Formula	Symmetry	System	Theory	Remark	Result	measured
ordered Sr0.25Ca0.75	No. 12	-	r2SCAN	-	asymmetry parameter of the electric field gradient at Sr 0.81	-
C6H14N4O2	C2/c	-	r2SCAN+rVV10	-	C44 6.6 GPa; C55 6.9 GPa; C66 31.5 GPa; C15 2.1 GPa; C25 6.4 GPa; C35 -9.8 GPa	-
La5Zn4In	P4/mmm	-	r2SCAN	-	closest La–Zn contact distance 3.24 Å; closest La–In contact distance 3.44 Å	-
BaSb2O6(11-20) on a LuPO4(110) substrate	-	-	r2SCAN+rVV10	-	W_sep 1.26 J/m^2; shortest nearest-neighbour distance across the interface 2.02 Å; interfacial dipole shift -1.45 eV	-
Zn4P6N12Te	No. 217	-	r2SCAN	signs depend on the cell's orientation	SHG tensor component d14 3.13 pm/V	-
SrMnSbO6	No. 149	-	r2SCAN+U	-	imaginary part of the interband dielectric function at 3 eV 0.85; imaginary part of the interband dielectric function at 5 eV 3.0	-
stumpflite (PtSb)	-	neutral V_{Pt} defect	r2SCAN with the RPA's correction	-	RPA-corrected platinum vacancy formation energy 0.80 eV	-
SrMgAgZn	No. 160	-	BEEF-vdW	-	theoretical band-gap energy 0.00 eV	-
MgZnMnO4	No. 74	for T = 600 K	r2SCAN+U	-	a-axis phonon thermal conductivity κph 10 W/m-K; κL,b 7.7 W/m-K; c-axis phonon thermal conductivity kph 8.5 W/m-K	-
Co2CuSn	No. 139	-	r2SCAN	-	formation energy per atom 0.19 eV/atom	-
Ba2Ta2Se2OF2	No. 139	-	PBEsol	-	mean density of states in a window of roughly ±0.2 eV centred on EF 0.400 states/eV per atom; isotropic shear modulus μ (Hill approximation) 43.88 GPa; E_VRH 112.3 GPa; elastic stiffness c11 216.3 GPa; elastic stiffness c12 63.01 GPa; elastic stiffness c13 45.08 GPa	-
Sm3FeAlS7	No. 173	-	r2SCAN	-	TMF (4f moments excluded) 293 K; Curie-Weiss temperature ΘCW (4f moments not included) -298 K; largest spin-wave velocity 18 km/s	-
Sr3CuPtO6	C2/c	-	r2SCAN	-	me* at 31° from the (100) plane normal 49 m_0	-
GeSi2	No. 156	-	Tersoff (force field)	-	volume 20.8 Å³/atom	-
Tutton salt Cs2Co(SO4)2·6H2O	-	-	r2SCAN+U shifted to the HSE06 gap	-	direct absorption onset at α = 1 μm⁻¹ 6.88 eV; theoretical E_onset − Eg 1.75 eV; direct absorption onset at α = 10 μm⁻¹ 8.61 eV; absorption coefficient at 589 nm from direct transitions 0.00 per μm; limiting efficiency of a 0.5-micrometre-thick solar cell based on the direct absorption spectrum 0.0 %	-
high-BaSi2O5	-	n-type carriers	r2SCAN+SOC	-	Seebeck coefficient at 900 K and a carrier concentration of 1e+18 cm⁻³ -541 uV/K; Seebeck coefficient at 900 K and a carrier concentration of 1e+19 cm⁻³ -344 uV/K; Seebeck coefficient at 900 K and a carrier concentration of 1e+20 cm⁻³ -158 uV/K	-
Sc4TiCo5	No. 123	-	r2SCAN	-	formation energy per atom -0.32 eV/atom	-
chalcopyrite CdSiP2	-	-	PBE0	-	Debye temperature TD 399 K	Debye temperature 282 K (chalcopyrite)
RaSrTe2	No. 166	-	HSE06	-	theoretical minimum direct band gap 2.95 eV; theoretical energy gap including spin-orbit interaction 2.13 eV; theoretical direct gap Eg,dir with spin-orbit coupling included 2.66 eV	-
Eu2Ta2O7	No. 63	-	HSE06	-	theoretical band-gap energy 0.00 eV	-
Na2Pd6P	Fm-3m	-	r2SCAN	-	Vzz at the Na nucleus 0.00 ×10²¹ V/m²; Vzz at the P nucleus 0.00 ×10²¹ V/m²	-
PuHgInSb	Pmmm	-	r2SCAN+rVV10	-	Sb 5p projected DOS at the Fermi level (states/eV per Sb atom) 0.10	-
In2AlSb3	P3m1	-	r2SCAN	-	ρ 5.186 g cm⁻³; ⟨dNN⟩ 2.750 Å; a-axis lattice constant 4.546 Å; unit-cell edge length c 22.25 Å; ⟨d⟩ from the Al site to its 4 NNs 2.725 Å	-
Li4GeS4	No. 62	-	r2SCAN	-	effective electron mass in the b direction 0.49 m_0; electron mass parallel to the a-axis 0.97 m_0; electron effective mass me* along the c direction 1.4 m_0	-